When orthorhombic Mg2GaTaN4 (Pmn2_1) is calculated with r2SCAN, the mean phonon frequency (Mg) is 329 cm-1, the mean phonon frequency (Ga) is 223 cm-1, the mean phonon frequency (Ta) is 187 cm-1 and the mean phonon frequency (N) is 557 cm-1.